{"formula": "BaCa2Ag", "sg": "P4/mmm", "xc": "r2SCAN meta-GGA", "quadrupole asymmetry parameter for barium": 0.00, "quadrupole asymmetry parameter for calcium": 0.00}
{"formula": "(110)-oriented Li2GeN2 surface", "sg": "#122", "xc": "r2SCAN meta-GGA", "surface energy σ [J m⁻²]": 1.4}
{"formula": "TiVO4", "sg": "#5", "xc": "r2SCAN+U shifted to the HSE06 gap", "index of refraction for 589 nm light polarized perpendicular to the bc-plane": 2.34, "RI at 589 nm (along c)": 2.66, "real part of the refractive index for E ∥ b at 589 nm": 2.80}
{"formula": "MnNiSeS3", "sg": "#8", "xc": "PET-OMat-S (machine-learned potential)", "remark": "doubtful: it includes the strain energy of another functional's geometry", "energy relative to the composition-weighted average of MnNiS4 and MnNiSe4 in their C2/m forms [meV atom⁻¹]": 5.367}
{"formula": "NaAcPdO3", "sg": "#71", "xc": "r2SCAN meta-GGA", "enthalpy of formation [eV/atom]": -2.1}
{"formula": "Cs2KMo3F12", "sg": "R-3m", "xc": "r2SCAN+U", "mh (∥ ab) [mₑ]": 3.0}
{"formula": "Ba3YRhO6", "sg": "R-3c", "xc": "r2SCAN meta-GGA", "enthalpy of formation [eV/atom]": -2.8}
{"formula": "SrRu2Al9", "sg": "#191", "xc": "r2SCAN meta-GGA", "C11 [GPa]": 144, "C12 [GPa]": 74.3, "C13 [GPa]": 60.2, "C33 [GPa]": 91.0, "C44 [GPa]": 64.0}
{"formula": "β-ZrNI", "case": "hole carriers", "xc": "r2SCAN+SOC", "remark": "The undoped crystal's own electrons and holes change the coefficient by 10 μV/K or more up to 10¹⁸ per cm³ at 600 K and up to 10¹⁹ at 900 K, and the second set's often at heavier doping and lower temperature too. Those values hang on the gap, and on giving electrons and holes the same relaxation time. r2SCAN usually makes a gap too narrow. HSE06 gives these bands a gap of 1.07 eV", "S at carrier concentration 1e+18 cm⁻³ and T = 900 K [μV/K]": 84, "S at carrier concentration 1e+19 cm⁻³ and T = 900 K [μV/K]": 319, "S at carrier concentration 1e+20 cm⁻³ and T = 900 K [μV/K]": 206, "S at carrier concentration 1e+21 cm⁻³ and T = 900 K [μV/K]": 72}
{"formula": "Cu3Ag", "sg": "P4/nmm", "xc": "r2SCAN meta-GGA", "Fermi-level density of states [per eV per atom]": 0.29}
{"formula": "GeAt2", "sg": "#164", "xc": "r2SCAN shifted to the HSE06 gap+SOC", "long-wavelength refractive index": 3.43, "electronic dielectric constant": 11.8, "589 nm refractive index": 4.26, "birefringence in the long-wavelength limit": 0.396, "optical birefringence at 589 nm": 0.763, "direct absorption onset at α = 1 μm⁻¹ [eV]": 1.32}
{"formula": "CaIr2SiPb", "sg": "#107", "xc": "PET-OMAD-S (machine-learned potential)", "frequency of the lowest Γ-point optical mode (negative values denote imaginary frequencies) [1/cm]": 87.35}
{"formula": "BaAu2SiSe4", "sg": "#23", "xc": "r2SCAN and r2SCAN+rVV10", "remark": "signs depend on the cell's orientation", "r41 [pm/V]": -6.55, "r52 [pm/V]": -1.70, "r63 [pm/V]": -1.21}
{"formula": "AuBS2", "sg": "#15", "xc": "HSE06 hybrid DFT", "electronic dielectric constant": 5.28, "real part of the refractive index": 2.30, "linear birefringence": 0.548, "reflectance R (hν < Eg)": 0.155, "electronic polarizability αe [Å³ per formula unit]": 11.6}
{"formula": "ordered ZnS0.5Se0.5", "sg": "#156", "case": "2 GPa", "xc": "DD-r2SCANH", "computed Eg (direct) [eV]": 3.161}
{"formula": "Li6AuSn", "sg": "R-3m", "xc": "r2SCAN meta-GGA", "electric field gradient (EFG) Vzz at tin nuclei [×10²¹ V/m²]": 2.77, "quadrupole asymmetry parameter for tin": 0.00}
{"formula": "Ba3AgN", "sg": "#194", "xc": "r2SCAN+rVV10", "Bader volume averaged over Ba sites [Å3]": 32.1, "Bader volume averaged over Ag sites [Å3]": 53.9, "Bader volume averaged over N sites [Å3]": 17.1}
{"formula": "Ag2SnTe3", "sg": "#9", "xc": "r2SCAN+rVV10", "C46 [GPa]": -4.7}
{"formula": "C18H28MnN6O2S2", "sg": "#2", "xc": "r2SCAN+rVV10", "C11 [GPa]": 16.9, "C12 [GPa]": 6.1, "C13 [GPa]": 6.0, "C22 [GPa]": 25.2, "C23 [GPa]": 14.6, "C33 [GPa]": 27.2}
{"formula": "Mg4Cu2Zn", "sg": "#166", "xc": "r2SCAN meta-GGA", "absorptive part of the interband relative permittivity at 3 eV": 5.3, "absorptive part of the interband relative permittivity at 5 eV": 2.3}
{"formula": "Cr2PdNi3P3", "sg": "#38", "xc": "DFT (PBEsol)", "bulk modulus B0 [GPa]": 187}
{"formula": "La3Ru2Zn9", "sg": "Immm", "xc": "r2SCAN meta-GGA", "C44 [GPa]": 16.9, "C55 [GPa]": 40.8, "C66 [GPa]": 49.5}
{"formula": "K2PdO3", "sg": "#193", "xc": "r2SCAN shifted to the HSE06 gap", "long-wavelength refractive index": 2.16, "electronic dielectric constant": 4.66, "589 nm refractive index": 2.26, "birefringence in the long-wavelength limit": 0.371, "optical birefringence at 589 nm": 0.425, "Abbe number (νd)": 15}
{"formula": "C24H40N2O4", "sg": "P-1", "xc": "r2SCAN+rVV10", "enthalpy of formation [eV/atom]": -0.3}
{"formula": "Sc2Mg3", "sg": "#166", "xc": "r2SCAN meta-GGA", "plasma frequency ωp [eV]": 3.39, "RMS Fermi velocity [×10⁵ m/s]": 4.04, "product of electrical resistivity ρ and carrier mean free path λ [×10⁻¹⁶ Ω m²]": 18.7, "plasma frequency along the direction where it is lowest [eV]": 3.32, "largest intraband plasma frequency [eV]": 3.52, "ρλ along the most favorable axis [×10⁻¹⁶ Ω m²]": 18.3}
{"formula": "NaAlP2S6", "sg": "#43", "xc": "r2SCAN shifted to the HSE06 gap", "direct absorption onset at α = 1 μm⁻¹ [eV]": 4.20, "computed blueshift of the absorption onset from the bandgap [eV]": 0.49, "direct absorption onset at α = 10 μm⁻¹ [eV]": 4.63, "absorption coefficient at 589 nm from direct transitions [per μm]": 0.00, "ideal solar conversion efficiency of a 0.5 micron thick PV cell without phonon-assisted absorption [%]": 0.0}
{"formula": "MoNiP8", "sg": "#163", "xc": "r2SCAN+SOC", "remark": "The undoped crystal's own electrons and holes change the coefficient by 10 μV/K or more up to 10²¹ per cm³ at 300 K, up to 10²¹ at 600 K and up to 10²¹ at 900 K, and the second set's often at heavier doping and lower temperature too. Those values hang on the overlap, and on giving electrons and holes the same relaxation time. r2SCAN can close a real gap. HSE06 gives these bands no gap", "intrinsic electrical conductivity in the a direction divided by the relaxation time at 300 K [×10¹⁸ per Ω m s]": 28, "intrinsic electrical conductivity in the a direction divided by the relaxation time at 600 K [×10¹⁸ per Ω m s]": 36, "intrinsic electrical conductivity in the a direction divided by the relaxation time at 900 K [×10¹⁸ per Ω m s]": 47, "intrinsic c-axis conductivity normalised by the relaxation time τ at 300 K [×10¹⁸ per Ω m s]": 59, "intrinsic c-axis conductivity normalised by the relaxation time τ at 600 K [×10¹⁸ per Ω m s]": 71, "intrinsic c-axis conductivity normalised by the relaxation time τ at 900 K [×10¹⁸ per Ω m s]": 81}
{"formula": "C26H20B2Br2N4O4", "sg": "#2", "xc": "r2SCAN+rVV10 shifted to the HSE06 gap", "computed blueshift of the absorption onset from the bandgap [eV]": 0.04, "direct absorption onset at α = 10 μm⁻¹ [eV]": 2.86, "absorption coefficient at 589 nm from direct transitions [per μm]": 1.1, "ideal solar conversion efficiency of a 0.5 micron thick PV cell without phonon-assisted absorption [%]": 21.8}
{"formula": "Ba3Ru4O12", "sg": "#229", "xc": "r2SCAN meta-GGA", "mass per unit volume [g/cm³]": 6.75, "energy relative to competing phases [meV atom⁻¹]": 109, "cohesive energy [eV/atom]": 5.20, "density of states at the Fermi energy [per eV per atom]": 0.24}
{"formula": "LaNiCuAs2", "sg": "#119", "xc": "r2SCAN meta-GGA", "La 5d PDOS per atom integrated over occupied states": 2.2, "La 4f PDOS per atom integrated over occupied states": 0.2, "DOS-weighted average of E − EF over occupied La 4f states [eV]": -1.88, "Ni 3d PDOS per atom integrated over occupied states": 8.9, "DOS-weighted average of E − EF over occupied Ni 3d states [eV]": -1.91, "Cu 3d PDOS per atom integrated over occupied states": 9.7}
{"formula": "MoMnB3", "sg": "#63", "xc": "r2SCAN+SOC", "magneto-crystalline anisotropy energy density K_MCA [MJ/m³]": 0.61, "MAE [meV per magnetic atom]": 0.16, "μ₀H_a [T]": 2.8, "dimensionless magnetic hardness (κ)": 1.58, "upper bound on (BH)_max [kJ/m³]": 61, "spin magnetization μ₀M [T]": 0.55}
{"formula": "Sc2Ni3P4", "sg": "#115", "xc": "r2SCAN meta-GGA", "absorptive part of the interband relative permittivity at 3 eV": 12, "absorptive part of the interband relative permittivity at 5 eV": 8.3}